First-principles data

formula, symmetry, system, theory, theoretical smallest direct gap [eV]
Ba3SiS4O, No. 160, at 0.5 GPa, DD-PBE0, 4.533
CaB2Te4, No. 87, -, RS-DDH, 1.774